O0.6667Ti0.3333 glass, interstitial Au; DFT-HSE06 (remark: this method missed its lab check; a learned potential made the glass); standard deviation over sites of the vertical level above valence band (charge +3 to +2): 0.37 eV; standard deviation over sites of the vertical level above valence band (charge +2 to +3): 0.27 eV; standard deviation over sites of the vertical level above valence band (charge +2 to +1): 0.21 eV; standard deviation over sites of the vertical level above valence band (charge +1 to +2): 0.19 eV
amorphous HfO2, P on Hf's site; DFT-HSE06 (remark: this method missed its lab check; a learned potential made the glass); standard deviation over sites of the vertical level above valence band (charge 0 to +1): 0.36 eV; standard deviation over sites of the vertical level above valence band (charge 0 to -1): 0.30 eV; standard deviation over sites of the vertical level above valence band (charge -1 to 0): 0.29 eV
amorphous La2O3, Ce on La's site; DFT-HSE06 (remark: this method missed its lab check; a learned potential made the glass); standard deviation over sites of the vertical level above valence band (charge +1 to 0): 0.09 eV; standard deviation over sites of the vertical level above valence band (charge 0 to +1): 0.20 eV
amorphous Si2N2O, Hf on Si's site; DFT-HSE06 (remark: this method missed its lab check in oxides; a learned potential made the glass); standard deviation over sites of the vertical level above valence band (charge -1 to 0): 1.06 eV